Calculated properties

formula & space group & system & functional & remark & result \\
\hline
B3 zinc monoxide & - & Zn$_{i}$ & hybrid DFT (HSE06) & further charges may be stable & (+2/+1) CTL above the VBM 2.28 eV; (+2/+1) CTL below the CBM 0.12 eV; (+1/0) CTL above the VBM 2.37 eV; (+1/0) CTL below the CBM 0.03 eV \\
Al$_{4}$P$_{6}$S$_{18}$ & C2 & As$_{S}$, Wyck. 4c, x/a = 0.08, y/b = 0.18, z/c = 0.23 & hybrid DFT (HSE06) & - & (+1/0) CTL above the VBM 1.16 eV; (+1/0) CTL below the CBM 2.04 eV; (0/-1) CTL above the VBM 1.19 eV; (0/-1) CTL below the CBM 2.01 eV \\
Ag$_{2}$ErTbSe$_{4}$ & Cmm2 & v$_{Tb}$ & r²SCAN with HSE06 band edges & further charges may be stable; 4f levels left out & (+1/-2) CTL above the VBM 0.11 eV; (+1/-2) CTL below the CBM 1.71 eV; (-2/-3) CTL above the VBM 0.25 eV; (-2/-3) CTL below the CBM 1.57 eV \\
amorphous TeO2 & - & Zr on Te's site, mean over sites & hybrid DFT (HSE06) & this method failed its lab check; a learned potential made the glass; the carrier often lies away from the defect & (+1/0) CTL above the VBM 0.66 eV; (+1/0) CTL below the CBM 3.27 eV; (0/-1) CTL above the VBM 2.87 eV; (0/-1) CTL below the CBM 1.05 eV \\
KNb3O8 & Cmcm & interstitial K & hybrid DFT (HSE06) & further charges may be stable & (+1/0) CTL above the VBM 4.06 eV; (+1/0) CTL below the CBM 0.07 eV \\
W$_{3}$ZrFr$_{2}$O$_{12}$ & C2 & v$_{O}$, Wyck. 4c, x/a = 0.13, y/b = 0.69, z/c = 0.69 & r²SCAN with HSE06 band edges & further charges may be stable & (+2/+1) CTL above the VBM 3.51 eV; (+2/+1) CTL below the CBM 0.87 eV \\
AlGeP & P3m1 & H$_{i}$ & r²SCAN with HSE06 band edges & - & (+1/-1) CTL above the VBM 0.56 eV; (+1/-1) CTL below the CBM 0.73 eV \\
Al$_{4}$CaS$_{7}$ & Pmn2$_{1}$ & v$_{Al}$, Wyckoff site 4b, x = 0.25, y = 0.84, z = 0.73 & hybrid DFT (HSE06) & - & (-1/-3) CTL above the VBM 2.68 eV; (-1/-3) CTL below the CBM 1.84 eV \\
CdMgTe$_{2}$ & P3m1 & Cd$_{Te}$, 1a site at (0, 0, 0.63) & DD-RSH-CAM & - & (-1/-2) CTL above the VBM 2.79 eV; (-1/-2) CTL below the CBM 0.00 eV \\
Mg2GaSbN4 & Pmn21 & Ga on Mg's site & r²SCAN with HSE06 band edges & further charges may be stable & (+1/0) CTL above the VBM 2.61 eV; (+1/0) CTL below the CBM 0.03 eV \\
Sr$_{3}$Si$_{2}$As$_{4}$ & C2/c & O$_{As}$, 8f site, fractional coordinates 0.24, 0.43, 0.25 & hybrid DFT (HSE06) & - & (+1/0) CTL above the VBM 1.47 eV; (+1/0) CTL below the CBM 0.03 eV \\
AuAgO$_{2}$ & P2$_{1}$/c & N$_{O}$ & hybrid DFT (HSE06) & - & (0/-1) CTL above the VBM 1.26 eV; (0/-1) CTL below the CBM 0.56 eV \\
Na$_{2}$RbBO$_{3}$ & Pmmn & Be$_{B}$ & hybrid DFT (HSE06) & further charges may be stable & (0/-1) CTL above the VBM 1.34 eV; (0/-1) CTL below the CBM 3.51 eV \\
BaZn3Sn4O12 & Im-3 & Ba vacancy & r²SCAN with HSE06 band edges & further charges may be stable & (-1/-2) CTL above the VBM 0.97 eV; (-1/-2) CTL below the CBM 1.99 eV \\
HoAsO$_{4}$ (holmium(III) arsenate) & I4$_{1}$/amd & O$_{i}$ & hybrid DFT (HSE06) & 4f levels left out & (-1/-2) CTL above the VBM 3.45 eV; (-1/-2) CTL below the CBM 2.63 eV \\
non-crystalline O-Sn (33.3 at.% Sn, balance O) & - & Mg$_{i}$, averaged over sites & DFT (r2SCAN) & the same calculation in HSE06 failed its lab check; a learned potential made the glass; only 2 of 6 sites gave a value & (+2/+1) CTL above the VBM 1.65 eV; (+1/0) CTL above the VBM 1.53 eV \\
Bi$_{2}$(SeO$_{3}$)$_{3}$ (bismuth(III) selenite) & P2$_{1}$/c & v$_{O}$, 4e site (0.06, 0.05, 0.43) & hybrid DFT (HSE06) & further charges may be stable & (+2/+1) CTL above the VBM 1.35 eV; (+2/+1) CTL below the CBM 3.43 eV; (+1/0) CTL above the VBM 2.23 eV; (+1/0) CTL below the CBM 2.55 eV \\
Ba$_{5}$Se$_{4}$S & Immm & Fe$_{Ba}$, 4i Wyckoff site with reduced coordinates (0, 0, 0.4) & hybrid DFT (HSE06) & - & (+4/+1) CTL above the VBM 0.19 eV; (+4/+1) CTL below the CBM 2.65 eV; (+1/0) CTL above the VBM 0.53 eV; (+1/0) CTL below the CBM 2.31 eV; (0/-1) CTL above the VBM 2.75 eV; (0/-1) CTL below the CBM 0.09 eV \\
C16H6O8Pb2 & C2/m & Cl on O's site, site 8j at 0.2 0.19 0.79 & hybrid DFT (HSE06) & - & (+1/0) CTL above the VBM 2.26 eV; (+1/0) CTL below the CBM 0.99 eV \\
Cu$_{2}$CaS$_{2}$ & P-3m1 & Cu$_{i}$ & hybrid DFT (HSE06) & - & (+1/0) CTL above the VBM 2.31 eV; (+1/0) CTL below the CBM 0.11 eV \\
MgBa$_{2}$B$_{6}$O$_{12}$ & R-3 & F$_{O}$, 18f site, fractional coordinates 0.01, 0.77, 0.08 & r²SCAN with HSE06 band edges & - & (+1/-1) CTL above the VBM 4.96 eV; (+1/-1) CTL below the CBM 2.23 eV \\
BeHgS$_{2}$ & I-42d & v$_{Be}$ & hybrid DFT (HSE06) & - & (+4/+2) CTL above the VBM 0.20 eV; (+4/+2) CTL below the CBM 2.29 eV; (+2/0) CTL above the VBM 0.85 eV; (+2/0) CTL below the CBM 1.64 eV; (0/-2) CTL above the VBM 1.01 eV; (0/-2) CTL below the CBM 1.48 eV \\
Ca$_{3}$SiO & Imma & v$_{Si}$ & r²SCAN with HSE06 band edges & further charges may be stable & (+2/+1) CTL above the VBM 0.58 eV; (+2/+1) CTL below the CBM 0.01 eV; (+1/0) CTL above the VBM 0.59 eV; (+1/0) CTL below the CBM 0.00 eV \\
monoclinic HfO2 & P21/c & Ti on Hf's site next to a vacancy of O & PBE0 & - & (+2/+1) CTL above the VBM 3.46 eV; (+1/0) CTL above the VBM 4.55 eV; (0/-1) CTL above the VBM 4.86 eV; (-1/-2) CTL above the VBM 5.60 eV \\
gamma-indium(II) selenide & R3m & Cl$_{Se}$, 3a site at (0, 0, 0.28) & hybrid DFT (HSE06) & - & (+1/0) CTL above the VBM 1.13 eV; (+1/0) CTL below the CBM 0.02 eV \\
Al$_{4}$Sb$_{3}$As & P-43m & v$_{Sb}$ & hybrid DFT (HSE06) & - & (+3/+1) CTL above the VBM 0.12 eV; (+1/-1) CTL above the VBM 0.71 eV; (+1/-1) CTL below the CBM 0.73 eV \\
Lu2Sn2O7 & Fd-3m & N on O's site, site 48f at 0.41 0.12 0.12 & hybrid DFT (HSE06) & further charges may be stable & (+2/0) CTL above the VBM 1.33 eV; (+2/0) CTL below the CBM 3.08 eV; (0/-1) CTL above the VBM 1.90 eV; (0/-1) CTL below the CBM 2.52 eV \\
MoSeS (molybdenum sulfoselenide) & P-6m2 & H$_{i}$ & DD-RSH-CAM & - & (+1/0) CTL above the VBM 0.95 eV; (+1/0) CTL below the CBM 0.06 eV \\
HfTl$_{2}$Se$_{3}$ & P2$_{1}$/m & vanadium dopant on a hafnium site & r²SCAN+rVV10 with HSE06 band edges & further charges may be stable & (-1/-2) CTL above the VBM 0.43 eV; (-1/-2) CTL below the CBM 0.59 eV \\
anorthite (CAS2) & P-1 & Al$_{Ca}$, 2i Wyckoff site with reduced coordinates (0.19, 0.08, 0.08) & r²SCAN with HSE06 band edges & - & (+1/0) CTL above the VBM 5.10 eV; (+1/0) CTL below the CBM 1.63 eV; (0/-1) CTL above the VBM 5.26 eV; (0/-1) CTL below the CBM 1.46 eV \\
PdGeS$_{3}$ & C2/m & v$_{S}$, 4i Wyckoff site with reduced coordinates (0.42, 0, 0.71) & DD-RSH-CAM & - & (0/-1) CTL above the VBM 2.00 eV; (0/-1) CTL below the CBM 0.73 eV; (-1/-2) CTL above the VBM 2.51 eV; (-1/-2) CTL below the CBM 0.23 eV \\
Y2Mo3O12 & Pba2 & Mo on Y's site, site 4c at 0.19 0.5 0.47 & hybrid DFT (HSE06) & - & (+3/+2) CTL above the VBM 1.01 eV; (+3/+2) CTL below the CBM 4.02 eV; (+2/+1) CTL above the VBM 1.83 eV; (+2/+1) CTL below the CBM 3.20 eV; (+1/0) CTL above the VBM 3.30 eV; (+1/0) CTL below the CBM 1.73 eV \\